formula  space group  method  result  lab value
Be2 O7 Ra1 Si2  Pmn21  r²SCAN  energy above hull 0.0 meV/atom; cohesive energy 6.33 eV/atom; density 4.97 g/cm³; formation energy with spin-orbit coupling -3.139 eV/atom  -
Cs2 Rb1 Se4 U1  P2/m  r²SCAN+rVV10  energy above hull 31 meV/atom; cohesive energy 3.86 eV/atom; density 5.12 g/cm³; formation energy with spin-orbit coupling -1.467 eV/atom  -
Ca1 Mn1 Mo2 O8  I-4m2  r²SCAN+U  energy above hull 82 meV/atom; density 4.09 g/cm³  -
F12 In2 Sr3  P4/mbm  r²SCAN  energy above hull 16 meV/atom; cohesive energy 4.80 eV/atom; density 5.27 g/cm³  -
Ag2TeS  P21  r²SCAN  energy above hull 69 meV/atom; cohesive energy 2.77 eV/atom; density 6.35 g/cm³; formation energy with spin-orbit coupling -0.023 eV/atom  -
Cd1 Cl6 K1 Tl1  P312  r²SCAN+rVV10  energy above hull 5 meV/atom; cohesive energy 2.81 eV/atom; density 3.60 g/cm³; formation energy with spin-orbit coupling -1.411 eV/atom  -
Ca1 H6 Mn1 Na1  F-43m  r²SCAN  energy above hull 10 meV/atom; cohesive energy 2.60 eV/atom; density 2.27 g/cm³  -
NaBiCu2O4  P4/nmm  r²SCAN+U  energy above hull 37 meV/atom; density 6.31 g/cm³; formation energy with spin-orbit coupling -1.103 eV/atom  -
F2 Pd1  P21/c  r²SCAN  energy above hull 113 meV/atom; cohesive energy 3.25 eV/atom; density 5.28 g/cm³  F2 Pd1 (phase not stated): cohesive energy = 3.46 eV per atom (heats of formation); F2 Pd1 (tetragonal, P42/mnm): density = 5.8 g/cm³
(H3O)I·2H2O  Cc  r²SCAN+rVV10  energy above hull 0.0 meV/atom; cohesive energy 3.32 eV/atom; density 2.58 g/cm³; formation energy with spin-orbit coupling -0.920 eV/atom  -
Cl5 Cu1 Fr3  I4/mcm  r²SCAN+rVV10  energy above hull 24 meV/atom; density 4.92 g/cm³; formation energy with spin-orbit coupling -1.794 eV/atom  -
RbCuVCl6  C2  r²SCAN+U+rVV10  energy above hull 39 meV/atom; density 2.80 g/cm³  -